{"compound": "Ti2CrPt", "space_group": "P4/mmm", "method": "r²SCAN", "abs(CQ) for Cr [MHz]": 13.3, "maximum chromium nuclear quadrupole resonance (NQR) frequency [MHz]": 6.67}
{"compound": "Ca2Ir3AlSi4", "space_group": "P-4m2", "method": "r²SCAN", "abs(CQ) for Al [MHz]": 1.47, "maximum aluminum nuclear quadrupole resonance (NQR) frequency [MHz]": 0.442}